First-principles data

Formula & Theory & Remark & Result \\
\hline
melt-quenched amorphous Ge0.18Sb0.19Te0.18Se0.45 & r2SCAN+rVV10 & a learned potential made the glass; this method failed its lab check; its conductivities tend to be low & κ_AF(600 K) 0.140 W m-1 K-1 \\
melt-quenched amorphous Ge0.06As0.1Te0.76Se0.08 & r2SCAN+rVV10 & a learned potential made the glass; this method failed its lab check; its conductivities tend to be low & κ_AF(600 K) 0.138 W m-1 K-1 \\
melt-quenched amorphous N-Si-H (44.3 at.% Si and 6.2 at.% H, balance N, ρ = 2.8 g/cm³) & r2SCAN+rVV10 & a learned potential made the glass; this method failed its lab check; its conductivities tend to be low & κ_AF(100 K) 0.479 W m-1 K-1; κ_AF(150 K) 0.764 W m-1 K-1; κ_AF(200 K) 0.978 W m-1 K-1; κ_AF(250 K) 1.13 W m-1 K-1; κ_AF(400 K) 1.40 W m-1 K-1; κ_AF(500 K) 1.49 W m-1 K-1 \\
melt-quenched amorphous Hf0.85Si0.1Ta0.05O2.025 & r2SCAN+rVV10 & a learned potential made the glass; this method failed its lab check; its conductivities tend to be low & κ_AF(100 K) 0.395 W m-1 K-1; κ_AF(150 K) 0.545 W m-1 K-1; κ_AF(200 K) 0.661 W m-1 K-1; κ_AF(250 K) 0.747 W m-1 K-1; κ_AF(400 K) 0.889 W m-1 K-1; κ_AF(500 K) 0.934 W m-1 K-1 \\